formula & space group & functional & result \\
\hline
LaTe & P63/mmc & PET-MAD-S 1.6 (machine-learned potential) & volume of the conventional unit cell 140.1 Å³; number of formula units Z 2 \\
Hf3CuAl3Si2 & P-62m & MACE-MPA-0 (machine-learned potential) & unit cell volume (9 atoms) 146.1 Å³; volume per atom 16.24 Å³ \\